{"formula": "Cr4Sb2P3", "sg": "P21/m", "xc": "r2SCAN+rVV10", "volume of the conventional unit cell (Z = 4) [Å³]": 618.8, "volume per atom [Å³]": 17.19}
{"formula": "BeV₄O₈", "sg": "F4̄3m, #216", "xc": "r2SCAN+U", "volume of the conventional unit cell (Z = 4) [Å³]": 514.3, "volume per atom [Å³]": 9.890}
{"formula": "CoAs2", "sg": "Pnnm", "xc": "PET-OMat-S (machine-learned potential)", "volume of the conventional unit cell (Z = 2) [Å³]": 93.80, "volume per atom [Å³]": 15.63}
{"formula": "Ba₂OTe", "sg": "P4/nmm, #129", "xc": "DFT-r2SCAN", "volume of the conventional unit cell (8 atoms) [Å³]": 258.8}
{"formula": "Li2BaAl2Ge2", "sg": "R-3m", "xc": "DFT-r2SCAN", "volume of the conventional unit cell (hexagonal axes, Z = 3) [Å³]": 436.6, "volume per atom [Å³]": 20.79}
{"formula": "zinc-blende InSb", "sg": "F-43m", "xc": "PET-OMAD-S (machine-learned potential)", "volume of the conventional unit cell [Å³]": 276.8, "number of atoms in the cell": 8}
{"formula": "CaAgVO₄", "sg": "Pnma, #62", "xc": "DFT-r2SCAN", "volume of the conventional unit cell (Z = 4) [Å³]": 387.5, "volume per atom [Å³]": 13.84}
{"formula": "ScAgTe₂", "sg": "P4̄2₁m, #113", "xc": "PET-OMat-S (machine-learned potential)", "volume of the conventional unit cell (8 atoms) [Å³]": 215.4, "volume per atom [Å³]": 26.93}